Calculated properties

crystal; functional; computed widest gap near the Fermi level [eV]; computed gap between filled and empty levels [eV]; experiment
wurtz-stannite Cu2CdSiS4; TASK; 2.122; 2.122; band gap 2.45 eV (orthorhombic)